Simulation summary

Br₃FK₉O₂ in P3̄m1 was studied in r²SCAN+rVV10, where its VLT (10 nm film) equals 99 %, its hyperbolic window width equals 0.00 eV and its mean interband ε″ (800–2500 nm) equals 0.25.